Calculated properties

CuGaGe2N4 [I-4] by r²SCAN => magnetic moment 0.00 μB per formula unit
Cu$_2$Cr$_3$F$_{21}$ [No. 2] by r²SCAN+U+rVV10 (remark: the magnetic order is undecided) => magnetic moment 1.00 μB per formula unit